When Pr2ZnTiO6 [Fm-3m] is calculated with r²SCAN (remark: another spin order may be lower), the total spin moment is 4.0 μB per formula unit.
We ran PBEsol on CrNi2Al [P42/mmc] (remark: another spin order may be lower) and found that its magnetic moment is 2.94 μB per formula unit.
We ran r²SCAN on SrGdAu2Ge2 [P-3m1] and found that its magnetic moment is 0.00 μB/formula unit.
When RbCrSe2 [R3m] is calculated with PBEsol+U+SOC, the magnetic moment per formula unit is 3.00 μB.
When ScCo2Ge [Fm-3m] is calculated with r²SCAN, the magnetic moment is 0.00 μB/formula unit.
When Zn2Ga2O5 [Cm] is calculated with r²SCAN, the magnetic moment per formula unit is 0.00 μB.
We ran PBE on TaPt2Cu [I4/mmm] and found that its magnetic moment is 0.00 μB per formula unit.
When NiY2O4 [I4/mmm] is calculated with PBEsol (remark: other calculations of this phase find no net moment), the net moment per formula unit is 0.50 μB.
We ran r²SCAN on DyPdCuSi2 [I-4m2] (remark: 4f moments left out) and found that its total spin moment per formula unit is 0.00 μB.
We ran r2SCAN+D4 on Bi3SeS2 [P-3m1] and found that its total spin moment is 0.00 μB/formula unit.
We ran r2SCAN+rVV10 on La(HCO2)3 [R3m] and found that its total spin moment per formula unit is 0.00 μB.
When V3Te [Pm-3n] is calculated with r²SCAN, the net moment per formula unit is 0.00 μB.
We ran r²SCAN on Ru2InP [Pmmn] and found that its total spin moment is 0.00 μB per formula unit.
We ran r²SCAN on LiCa7Mg16F48 [P2] (remark: the magnetic order is undecided) and found that its magnetic moment is 1.00 μB per formula unit.
When CaNi2F6 [C2/m] is calculated with r²SCAN (remark: another spin order may be lower), the magnetic moment per formula unit is 4.00 μB.
We ran r²SCAN on K2Pt4H [R3m] and found that its magnetic moment is 0.00 μB per formula unit.
When Na2MgZrS4 [P2/m] is calculated with r²SCAN, the net moment per formula unit is 0.00 μB.
When BaSn2O5 [Pbam] is calculated with r²SCAN, the net moment is 0.00 μB/formula unit.
We ran r²SCAN on Ti4N [C2/m] and found that its net moment is 0.00 μB/formula unit.
We ran r2SCAN+rVV10 on PtSn2V2Se10 [Cm] (remark: another spin order may be lower) and found that its net moment is 2.42 μB per formula unit.
When Fe3N [P6322] is calculated with HSE12, the total spin moment is 9.55 μB/formula unit.
When La2W2O9 [P-1] is calculated with r2SCANh, the magnetic moment per formula unit is 0.00 μB.
When Ir2As [Fm-3m] is calculated with r2SCAN+rVV10, the magnetic moment per formula unit is 0.00 μB.
When Tm4IrHg3 [Cmmm] is calculated with r²SCAN (remark: 4f moments left out), the net moment is 0.00 μB per formula unit.
We ran LDA on MnCr2TaO8 [Cmmm] (remark: not the ground state) and found that its total magnetic moment is 7.72 μB/formula unit.
When InFeRh4Al2 [P4/mmm] is calculated with PBEsol (remark: not the ground state), the total magnetic moment is 4.07 μB per formula unit.
When KSrBiTeO6 [P21] is calculated with r²SCAN, the net magnetic moment per formula unit is 0.00 μB.
When PtAuTe4 [P-3m1] is calculated with r2SCAN+rVV10, the magnetic moment is 0.00 μB/formula unit.
We ran PBEsol on SrIr2O6 [P-31m] (remark: other calculations of this phase find no net moment) and found that its magnetic moment per formula unit is 1.67 μB.
We ran r²SCAN on Pt2Bi3Sb [P21] and found that its total spin moment per formula unit is 0.00 μB.
When Mo26Au [Im-3m] is calculated with r²SCAN, the net magnetic moment per formula unit is 0.00 μB.
We ran r²SCAN on YPd2Al3 [P6/mmm] and found that its net moment is 0.00 μB per formula unit.